* CuEuF₆ (R-3, rhombohedral): r²SCAN total spin moment per formula unit 0.00 μB
* Sr₄C₃ (P4/mmm, tetragonal): r²SCAN (remark: the magnetic order is undecided) magnetic moment 1.40 μB/formula unit
* AlZnNi₃Y (P-62m, hexagonal): r²SCAN magnetic moment 0.00 μB/formula unit
* Al₄Ir₄Ba (P4/mmm, tetragonal): r2SCAN+rVV10 total spin moment per formula unit 0.00 μB
* rhombohedral lanthanum cobalt manganite: r2SCAN+U magnetic moment per formula unit 6.0 μB
* PaCo₂Cs₂O₆ (P2₁/m, monoclinic): r2SCAN+U total magnetic moment 1.00 μB/formula unit
* Al₂Co₃Ge (Cmmm, orthorhombic): r2SCAN+rVV10 (remark: another spin order may be lower) total magnetic moment 1.64 μB per formula unit
* YCo2SiP (I4mm): r²SCAN total magnetic moment 1.31 μB per formula unit
* RuZr₃O (Cmcm, orthorhombic): DFT-LDA net magnetic moment 0.00 μB/formula unit
* Ru₄TiSr₂Ba₄CsO₁₈ (P-3m1, trigonal): r2SCAN+rVV10 (remark: the magnetic order is undecided) magnetic moment 1.00 μB/formula unit
* Rh₃TaGe₃ (Pnma, orthorhombic): r²SCAN magnetic moment per formula unit 0.00 μB
* Al₂Zn₂HgNb₂Si₂ (P-1, triclinic): r²SCAN total spin moment 0.00 μB/formula unit
* CaW2O6 (P4/mmm): r²SCAN magnetic moment 0.00 μB/formula unit
* La2MgBeS5 (Cmc21): GGA-PBE total magnetic moment 0.00 μB per formula unit
* La3N2F3 (C2/m): r2SCANh total spin moment per formula unit 0.00 μB
* Sn₂Zn₂As₃N (C2, monoclinic): r²SCAN net magnetic moment 0.00 μB/formula unit
* CrB-type tantalum monoboride: r²SCAN total magnetic moment 0.00 μB/formula unit
* HfFe2 (Fd-3m): PW91 net magnetisation per formula unit 2.97 μB
* pyrite-type ruthenium(IV) oxide: revTPSS magnetic moment 0.00 μB/formula unit
* Sn₃Se₅ (P-3m1, trigonal): r2SCAN+rVV10 total spin moment 0.00 μB/formula unit
* Na3Co2SiO6 (C2/m): r²SCAN magnetic moment per formula unit 0.00 μB
* TaCo₂Sr₃O₉ (C2, monoclinic): r2SCAN+U total magnetic moment 0.00 μB/formula unit
* TiTa3Co8 (P-4m2): GGA-PBE (remark: another spin order may be lower) magnetic moment per formula unit 2.71 μB
* MgAl28O42 (P3): r²SCAN total magnetic moment per formula unit 0.00 μB